Computed values

According to PET-OMAD-S (machine-learned potential), tetragonal tin monophosphide has a unit-cell volume of 86.34 Å³ and a number of formula units Z of 2.